First-principles data

Zr2FePtSb2 [I-42d] | HSE06+SOC | undoped Seebeck coefficient (a, 900 K): 177 μV/K | undoped Seebeck coefficient (c, 900 K): -693 μV/K
3R-CuAlO2, +2% uniaxial strain along [1-100] | r2SCAN | energy relative to the unstrained cell: 3.314 meV/atom | uniaxial stress, positive in tension: 5.578 GPa